At the DFT (r2SCAN) level, milotaite (PdSbSe) shows a formation enthalpy of -0.4 eV atom⁻¹.
According to MACE-MPA-0 (machine-learned potential), Hg3Zn2S2Te3 [Cm] has a formation enthalpy of -0.3 eV atom⁻¹.
At the DFT (r2SCAN) level, Mn6CrP4 [P-6m2] shows a formation enthalpy of -0.5 eV atom⁻¹.
According to hybrid DFT (HSE06), Ti2Tb2O5S2 [I4/mmm] has a formation enthalpy of -3.1 eV atom⁻¹.
At the DFT (PBEsol) level, Al4PtCo2 [R-3m] (R-3m-ordered, unlike-pair fraction 50%) shows a formation enthalpy of -0.7 eV atom⁻¹.
According to MACE-MPA-0 (machine-learned potential), CoLa [Cmcm] has a formation enthalpy of -0.1 eV atom⁻¹.
According to DFT (r2SCAN), Mo3Bi2 [I4/mmm] has a formation enthalpy of 0.2 eV atom⁻¹.
According to DFT (PBEsol), ScYSe2 [R-3m] has a formation enthalpy of -1.8 eV atom⁻¹.